Simulation summary

1. trigonal MoNbS₂Se₂ [P3m1, no. 156]: optB88-vdW volume of the conventional unit cell (Z = 1) 122.8 Å³
2. CeNiC2 [Amm2]: r2SCAN volume of the conventional unit cell 105.4 Å³, number of atoms in the cell 8, volume per atom 13.18 Å³
3. triclinic C₂₄H₂₈I₂N₄Pd [P1̄, no. 2]: r2SCAN+rVV10 volume of the conventional unit cell 626.6 Å³, number of atoms in the cell 59
4. orthorhombic GeSi₅Sn₂ [Cmm2, no. 35]: PET-OMat-S (machine-learned potential) volume of the conventional unit cell 387.8 Å³, number of atoms in the cell 16
5. CsCl-type InTe: PBE volume of the conventional unit cell (2 atoms) 57.81 Å³
6. FeNb5O14 [C2/m]: r2SCAN volume of the conventional unit cell 2176 Å³, number of atoms in the cell 160
7. Li2TiN2 [I41/acd]: r2SCAN volume of the conventional unit cell 1728 Å³, number of formula units Z 32
8. tetragonal magnesium titanium nitride MgTi₄N₅ [I4/m, no. 87]: r2SCAN volume of the conventional unit cell 189.8 Å³, number of atoms in the cell 20
9. In2Al2N3P [Pmm2]: HSE06 volume of the conventional unit cell 118.5 Å³, number of formula units Z 1
10. tetragonal potassium technetium arsenide KTcAs [P4/nmm, no. 129]: r2SCAN+rVV10 volume of the conventional unit cell 139.6 Å³, number of formula units Z 2
11. monoclinic tantalum niobium oxide TaNbO₅ [P2₁/m, no. 11]: r2SCAN+D3(BJ)-ATM volume of the conventional unit cell 193.8 Å³, number of atoms in the cell 14, volume per atom 13.85 Å³
12. tetragonal NaO₂STa [P4/mmm, no. 123]: LDA volume of the conventional unit cell (Z = 1) 73.95 Å³, volume per atom 14.79 Å³